{"formula": "AlB2Ga2Sb5", "sg": "Cm, No. 8", "xc": "MS-PBEl", "calculated energy band gap [eV]": 0.3}
{"formula": "C14 Os2Zr", "xc": "HSE06", "calculated energy band gap [eV]": 0.0, "experimental value": "band gap = 0 eV (C14, a metal, no gap)"}
{"formula": "Ag4BaSb2(100)", "sg": "P42/mnm, No. 136", "case": "film thickness 8.5 Å", "xc": "vdW-DF3-opt2", "calculated energy band gap [eV]": 0.0}
{"formula": "3R-silver gallium oxide", "case": "+3% uniaxial deformation along [1-100]", "xc": "M05-2X", "calculated energy band gap [eV]": 5.7, "experimental value": "unstrained AgGaO2 (α, delafossite, R-3m): band gap = 2.38 eV"}